| Formula | Symmetry | Functional | Result |
|---|---|---|---|
| YGe₂TaO₈ | I4̄m2 | GGA-PBEsol | conventional cell volume (Z = 2) 284.1 Å³ |
| GeSi₉ | I4̄m2 | Tersoff (force field) | conventional cell volume 405.5 Å³; number of formula units Z 2; volume per atom 20.27 Å³ |
| LaGe₃ (lanthanum germanide) | R3̄m | r²SCAN+rVV10 | conventional cell volume (hexagonal axes, Z = 9) 779.8 Å³ |
| LaAgTiO₄ (lanthanum silver titanium oxide) | P4/nmm | PET-OMAD-S (machine-learned potential) | conventional cell volume 186.1 Å³; number of atoms in the cell 14 |
| intermetallic Mo₈Co₃Ir₅ | Fmm2 | SevenNet-0 (machine-learned potential) | conventional cell volume (Z = 4) 917.2 Å³ |
| Sc₂AlN (scandium aluminum nitride) | P6₃/mmc | r²SCAN | conventional cell volume (Z = 2) 129.0 Å³ |
| Cd4BrCl7 | Pm | HSE06+D3(BJ) | conventional cell volume 297.8 Å³; number of formula units Z 1 |
| GeTiO4 | Cmmm | DFT-LDA | conventional cell volume (12 atoms) 117.8 Å³; volume per atom 9.816 Å³ |
| YFe | P63/mmc | WC | conventional cell volume 78.17 Å³; number of atoms in the cell 4; volume per atom 19.54 Å³ |
| YFe₁₂B₆ (yttrium iron boride) | R3̄m | r²SCAN | conventional cell volume (hexagonal axes, 57 atoms) 594.5 Å³; volume per atom 10.43 Å³ |
| Rb₂ErCl₅ (rubidium erbium chloride) | Pnma | r²SCAN+rVV10 | conventional cell volume (Z = 4) 964.5 Å³ |
| intermetallic TiAuZnGa | Pmmm | r²SCAN | conventional cell volume 62.52 Å³; number of atoms in the cell 4 |